First-principles data

* Hf₃Co₂Ru [P4/mmm, tetragonal]: DFT-r2SCAN (remark: metallic, and in good metals electrons carry most of the heat) B/G ratio 1.86, longitudinal sound velocity v_L 4.75 km s⁻¹, speed of sound (transverse waves) 2.66 km s⁻¹, average elastic wave velocity v_m 2.96 km s⁻¹, T_D 347 K, minimum phonon thermal conductivity 0.87 W/m·K
* La6In2N [Fm-3m]: DFT-r2SCAN (remark: metallic, and in good metals electrons carry most of the heat) B/G ratio 1.45, longitudinal sound velocity v_L 3.52 km s⁻¹, speed of sound (transverse waves) 2.11 km s⁻¹, average elastic wave velocity v_m 2.33 km s⁻¹, T_D 223 K, minimum phonon thermal conductivity 0.44 W/m·K
* Tb₃Co₃Ga [Cmcm, orthorhombic]: DFT-r2SCAN (remark: metallic, and in good metals electrons carry most of the heat) B/G ratio 2.97, longitudinal sound velocity v_L 3.67 km s⁻¹, speed of sound (transverse waves) 1.77 km s⁻¹, average elastic wave velocity v_m 1.99 km s⁻¹, T_D 221 K, minimum phonon thermal conductivity 0.56 W/m·K
* Ir₃GaAl₂ [P4/mmm, tetragonal]: DFT-r2SCAN (remark: metallic, and in good metals electrons carry most of the heat) B/G ratio 2.47, longitudinal sound velocity v_L 5.20 km s⁻¹, speed of sound (transverse waves) 2.66 km s⁻¹, average elastic wave velocity v_m 2.98 km s⁻¹, T_D 373 K, minimum phonon thermal conductivity 1.0 W/m·K
* HfTiPd₂Sn₂ [Pm, monoclinic]: DFT-r2SCAN B/G ratio 2.29, longitudinal sound velocity v_L 4.78 km s⁻¹, speed of sound (transverse waves) 2.51 km s⁻¹, average elastic wave velocity v_m 2.81 km s⁻¹, T_D 306 K, minimum phonon thermal conductivity 0.73 W/m·K
* Ti₃Cu₄Zn [P4/mmm, tetragonal]: DFT-r2SCAN (remark: metallic, and in good metals electrons carry most of the heat) B/G ratio 2.79, longitudinal sound velocity v_L 5.42 km s⁻¹, speed of sound (transverse waves) 2.67 km s⁻¹, average elastic wave velocity v_m 2.99 km s⁻¹, T_D 372 K, minimum phonon thermal conductivity 1.0 W/m·K
* Y5Sb4Te [I4/m]: r2SCAN+rVV10 (remark: metallic, and in good metals electrons carry most of the heat) B/G ratio 1.59, longitudinal sound velocity v_L 4.53 km s⁻¹, speed of sound (transverse waves) 2.65 km s⁻¹, average elastic wave velocity v_m 2.94 km s⁻¹, T_D 283 K, minimum phonon thermal conductivity 0.57 W/m·K
* InAl₂P₃ [Cc, monoclinic]: DFT-r2SCAN B/G ratio 1.83, longitudinal sound velocity v_L 6.61 km s⁻¹, speed of sound (transverse waves) 3.72 km s⁻¹, average elastic wave velocity v_m 4.13 km s⁻¹, T_D 439 K, minimum phonon thermal conductivity 0.99 W/m·K
* MnZrSnO₆ [P4₂nm, tetragonal]: r2SCAN+U B/G ratio 2.08, longitudinal sound velocity v_L 7.78 km s⁻¹, speed of sound (transverse waves) 4.21 km s⁻¹, average elastic wave velocity v_m 4.70 km s⁻¹, T_D 622 K, minimum phonon thermal conductivity 1.8 W/m·K
* La2Pd6Ga [R-3m]: DFT-r2SCAN (remark: metallic, and in good metals electrons carry most of the heat) B/G ratio 3.33, longitudinal sound velocity v_L 4.15 km s⁻¹, speed of sound (transverse waves) 1.92 km s⁻¹, average elastic wave velocity v_m 2.17 km s⁻¹, T_D 241 K, minimum phonon thermal conductivity 0.62 W/m·K
* CuPdO₂ [Pmna, orthorhombic]: DFT-r2SCAN B/G ratio 4.20, longitudinal sound velocity v_L 5.62 km s⁻¹, speed of sound (transverse waves) 2.39 km s⁻¹, average elastic wave velocity v_m 2.70 km s⁻¹, T_D 356 K, minimum phonon thermal conductivity 1.1 W/m·K
* SnSe [P2₁/m, monoclinic]: r2SCAN+rVV10 B/G ratio 1.69, longitudinal sound velocity v_L 2.99 km s⁻¹, speed of sound (transverse waves) 1.72 km s⁻¹, average elastic wave velocity v_m 1.91 km s⁻¹, T_D 190 K, minimum phonon thermal conductivity 0.40 W/m·K; vs experiment: SnSe (Pnma): transverse speed of sound 1250 m/s (ultrasonic pulse echo); SnSe (orthorhombic distorted rock salt, Pnma): Debye temperature 188 K (300 K); SnSe (α, Pnma): longitudinal speed of sound 2717 m/s
* Nb₂P₄O₁₅ [P2₁, monoclinic]: DFT-r2SCAN B/G ratio 1.15, longitudinal sound velocity v_L 5.27 km s⁻¹, speed of sound (transverse waves) 3.35 km s⁻¹, average elastic wave velocity v_m 3.68 km s⁻¹, T_D 454 K, minimum phonon thermal conductivity 1.1 W/m·K
* Ag₃MoO₃F₃ [R3, rhombohedral]: DFT-r2SCAN B/G ratio 5.65, longitudinal sound velocity v_L 3.49 km s⁻¹, speed of sound (transverse waves) 1.32 km s⁻¹, average elastic wave velocity v_m 1.50 km s⁻¹, T_D 185 K, minimum phonon thermal conductivity 0.59 W/m·K
* SrRh₂Ga₅ [Immm, orthorhombic]: DFT-r2SCAN (remark: metallic, and in good metals electrons carry most of the heat) B/G ratio 2.41, longitudinal sound velocity v_L 4.07 km s⁻¹, speed of sound (transverse waves) 2.10 km s⁻¹, average elastic wave velocity v_m 2.35 km s⁻¹, T_D 265 K, minimum phonon thermal conductivity 0.66 W/m·K
* MnPd₆Ga₂ [C2/m, monoclinic]: DFT-r2SCAN (remark: metallic, and in good metals electrons carry most of the heat) B/G ratio 4.72, longitudinal sound velocity v_L 4.48 km s⁻¹, speed of sound (transverse waves) 1.82 km s⁻¹, average elastic wave velocity v_m 2.06 km s⁻¹, T_D 251 K, minimum phonon thermal conductivity 0.75 W/m·K
* Y₂Rh₅P₂ [P4/mmm, tetragonal]: DFT-r2SCAN (remark: metallic, and in good metals electrons carry most of the heat) B/G ratio 1.87, longitudinal sound velocity v_L 5.60 km s⁻¹, speed of sound (transverse waves) 3.13 km s⁻¹, average elastic wave velocity v_m 3.48 km s⁻¹, T_D 411 K, minimum phonon thermal conductivity 1.0 W/m·K
* C₈H₂₆Br₆O₄S₄Te [P1̄, triclinic]: r2SCAN+rVV10 B/G ratio 1.99, longitudinal sound velocity v_L 2.74 km s⁻¹, speed of sound (transverse waves) 1.50 km s⁻¹, average elastic wave velocity v_m 1.67 km s⁻¹, T_D 213 K, minimum phonon thermal conductivity 0.58 W/m·K
* Ta10Nb [C2/m]: DFT-r2SCAN (remark: metallic, and in good metals electrons carry most of the heat) B/G ratio 3.19, longitudinal sound velocity v_L 4.23 km s⁻¹, speed of sound (transverse waves) 1.99 km s⁻¹, average elastic wave velocity v_m 2.24 km s⁻¹, T_D 254 K, minimum phonon thermal conductivity 0.66 W/m·K
* Sc5Pd4Sn [P4/mmm]: DFT-r2SCAN (remark: metallic, and in good metals electrons carry most of the heat) B/G ratio 3.07, longitudinal sound velocity v_L 4.75 km s⁻¹, speed of sound (transverse waves) 2.27 km s⁻¹, average elastic wave velocity v_m 2.55 km s⁻¹, T_D 285 K, minimum phonon thermal conductivity 0.73 W/m·K
* Zr₂Pt₉Au [P4/mmm, tetragonal]: DFT-r2SCAN (remark: metallic, and in good metals electrons carry most of the heat) B/G ratio 2.88, longitudinal sound velocity v_L 4.31 km s⁻¹, speed of sound (transverse waves) 2.10 km s⁻¹, average elastic wave velocity v_m 2.36 km s⁻¹, T_D 278 K, minimum phonon thermal conductivity 0.74 W/m·K
* Nb₂Mn₃Ge [P6₃/mmc, hexagonal]: DFT-r2SCAN (remark: metallic, and in good metals electrons carry most of the heat) B/G ratio 1.26, longitudinal sound velocity v_L 5.75 km s⁻¹, speed of sound (transverse waves) 3.57 km s⁻¹, average elastic wave velocity v_m 3.93 km s⁻¹, T_D 478 K, minimum phonon thermal conductivity 1.2 W/m·K
* BaMg₄Zn₄ [P4₂/nmc, tetragonal]: DFT-r2SCAN (remark: metallic, and in good metals electrons carry most of the heat) B/G ratio 3.66, longitudinal sound velocity v_L 3.72 km s⁻¹, speed of sound (transverse waves) 1.67 km s⁻¹, average elastic wave velocity v_m 1.88 km s⁻¹, T_D 197 K, minimum phonon thermal conductivity 0.49 W/m·K
* Zr₂Ru₅InSi₂ [P4/mbm, tetragonal]: DFT-r2SCAN (remark: metallic, and in good metals electrons carry most of the heat) B/G ratio 2.01, longitudinal sound velocity v_L 6.18 km s⁻¹, speed of sound (transverse waves) 3.38 km s⁻¹, average elastic wave velocity v_m 3.77 km s⁻¹, T_D 449 K, minimum phonon thermal conductivity 1.2 W/m·K
* La₄SnSe₃ [I4/mmm, tetragonal]: r2SCAN+rVV10 (remark: metallic, and in good metals electrons carry most of the heat) B/G ratio 1.81, longitudinal sound velocity v_L 4.28 km s⁻¹, speed of sound (transverse waves) 2.41 km s⁻¹, average elastic wave velocity v_m 2.68 km s⁻¹, T_D 257 K, minimum phonon thermal conductivity 0.52 W/m·K
* Ta₆MoCr [I4/mmm, tetragonal]: DFT-r2SCAN (remark: metallic, and in good metals electrons carry most of the heat) B/G ratio 2.70, longitudinal sound velocity v_L 4.39 km s⁻¹, speed of sound (transverse waves) 2.19 km s⁻¹, average elastic wave velocity v_m 2.45 km s⁻¹, T_D 284 K, minimum phonon thermal conductivity 0.74 W/m·K
* SrLa₇Cu₃ZnO₁₆ [P1, triclinic]: DFT-r2SCAN B/G ratio 2.00, longitudinal sound velocity v_L 5.67 km s⁻¹, speed of sound (transverse waves) 3.11 km s⁻¹, average elastic wave velocity v_m 3.47 km s⁻¹, T_D 433 K, minimum phonon thermal conductivity 1.2 W/m·K
* Y₂BiAs [R3̄m, rhombohedral]: r2SCAN+rVV10 (remark: metallic, and in good metals electrons carry most of the heat) B/G ratio 1.58, longitudinal sound velocity v_L 4.34 km s⁻¹, speed of sound (transverse waves) 2.54 km s⁻¹, average elastic wave velocity v_m 2.82 km s⁻¹, T_D 278 K, minimum phonon thermal conductivity 0.57 W/m·K
* KVO3 [Pbcm]: DFT-r2SCAN B/G ratio 2.84, longitudinal sound velocity v_L 4.03 km s⁻¹, speed of sound (transverse waves) 1.97 km s⁻¹, average elastic wave velocity v_m 2.22 km s⁻¹, T_D 264 K, minimum phonon thermal conductivity 0.71 W/m·K
* Na3LaBi2S6 [C2/m]: DFT-r2SCAN B/G ratio 1.65, longitudinal sound velocity v_L 4.11 km s⁻¹, speed of sound (transverse waves) 2.38 km s⁻¹, average elastic wave velocity v_m 2.64 km s⁻¹, T_D 271 K, minimum phonon thermal conductivity 0.59 W/m·K
* C11H20N2O3 [P1]: r2SCAN+rVV10 B/G ratio 1.89, longitudinal sound velocity v_L 4.35 km s⁻¹, speed of sound (transverse waves) 2.42 km s⁻¹, average elastic wave velocity v_m 2.70 km s⁻¹, T_D 401 K, minimum phonon thermal conductivity 1.3 W/m·K
* Hf₂Ta₂C₃ [C2/m, monoclinic]: DFT-r2SCAN (remark: metallic, and in good metals electrons carry most of the heat) B/G ratio 1.48, longitudinal sound velocity v_L 5.71 km s⁻¹, speed of sound (transverse waves) 3.40 km s⁻¹, average elastic wave velocity v_m 3.77 km s⁻¹, T_D 474 K, minimum phonon thermal conductivity 1.2 W/m·K